First-principles data

| Formula | Space group | Method | Result |
|---|---|---|---|
| Ge2Si | Imma, orthorhombic | r2SCAN meta-GGA | unit cell volume (Z = 4) 262.0 Å³ |
| c-TiS2 | - | DFT (PBEsol) | conventional cell volume (Z = 16) 888.0 Å³ |
| AuSbAs | P213 | PET-OMAD-S (machine-learned potential) | unit cell volume 267.1 Å³; number of atoms in the cell 12 |
| Al3Cu9Ge | P-43m, cubic | r2SCAN meta-GGA | unit cell volume (Z = 4) 649.5 Å³ |
| B2 RuTi | Pm-3m | MACE-MPA-0 (machine-learned potential) | unit cell volume 29.13 Å³; number of atoms in the cell 2 |
| OsO4 | C2/c, monoclinic | MACE-MPA-0 (a learned potential that was trained on PBE), at its own relaxed structure and not DFT's | unit cell volume 428.6 Å³; number of formula units Z 4 |
| NaGeOsO5 | C2/c, monoclinic | r²SCAN+rVV10 | unit cell volume 382.4 Å³; number of atoms in the cell 32 |
| La2ScSn2 | Immm | r2SCAN meta-GGA | unit cell volume (Z = 2) 308.0 Å³ |
| ThXeO4F4 | F-43m | r²SCAN+rVV10 | volume of the unit cell 1241 Å³; number of atoms in the cell 40 |
| Al3InN2As2 | Cm, monoclinic | DFT (PBEsol) | volume of the conventional unit cell 266.1 Å³; number of atoms in the cell 16; volume per atom 16.63 Å³ |
| Ni4Sc2YSi4 | Immm, orthorhombic | r2SCAN meta-GGA | conventional cell volume (Z = 2) 321.4 Å³ |
| AlZr2Sc | I4/mmm, tetragonal | DFT (PBEsol) | unit-cell volume 162.9 Å³; number of formula units Z 2 |
| SnSi3 | P3m1, trigonal | r2SCAN meta-GGA | volume of the unit cell 373.0 Å³; number of atoms in the cell 16 |
| Bi6PbO12 | P-1, triclinic | r2SCAN meta-GGA | unit cell volume 596.2 Å³; number of formula units Z 2 |
| CuCo4Ti3 | R-3m, rhombohedral | r2SCAN meta-GGA | volume of the unit cell (hexagonal axes) 300.0 Å³; number of formula units Z 3; volume per atom 12.50 Å³ |
| C10H12La2O16 | P2_1/c, monoclinic | r²SCAN+rVV10 | cell volume V 791.2 Å³; number of atoms in the cell 80 |